DFT results

At the r2SCAN+rVV10 level, Cs4HfSe4 (space group I-42m) shows an electron effective mass of 0.94 m_0.

According to r²SCAN, monoclinic Ge3O8Pb (space group P2) has an electron effective mass of 0.18 m_0.